Zr2Ni3Ga (P63/mmc), (10-12) surface by RPBE (remark: on (10−12), next to Ni and Zr) => barrier to splitting gaseous N2 in RPBE 0.13 eV, barrier to splitting adsorbed N2 in RPBE 0.81 eV, transition-state energy for splitting N2 in RPBE 0.13 eV, energy of N2's fragments side by side in RPBE -1.08 eV